Within the study of adsorption in HSE06+D4 (starting from r²SCAN's structures), the (001) ZrMgN2 surface [I4_1/amd, no. 141] (remark: at this coverage) is found to have a HSE06+D4 adsorption energy of hydrogen of 0.12 eV.
Within the study of adsorption in HSE06+D4 (starting from r²SCAN's structures), the (110) B2 CuSc surface [Pm-3m, no. 221] is found to have a HSE06+D4 adsorption energy of hydrogen of -1.02 eV, a HSE06+D4 adsorption energy of nitrogen of -2.43 eV and a HSE06-D4 adsorption energy of H relative to that of N of 1.41 eV.
the (151) Bi2Ag2La surface [Cmcm, no. 63] was studied in the study of adsorption in HSE06+D4 (starting from r²SCAN's structures), where its HSE06+D4 adsorption energy of hydrogen equals -0.23 eV, its HSE06+D4 adsorption energy of sulfur equals -1.27 eV and its HSE06-D4 adsorption energy of H relative to that of S equals 1.04 eV.